First-principles data

Calculations on TaMo2S3Se3 (Cm) with vdW-DF-C09 yield a mean density of states in a window of roughly ±0.2 eV centred on E$_{F}$ of 0.250 states/eV per atom.